First-principles data

YCsS2 [R-3m, No. 166]
functional: PBEsol+U
unit cell volume (hexagonal axes, 12 atoms): 335.8 Å³

CO2 [P42/mnm]
functional: rVV10
remark: doubtful: two programs disagree under rVV10
cell volume (Z = 2): 83.75 Å³
volume per atom: 13.96 Å³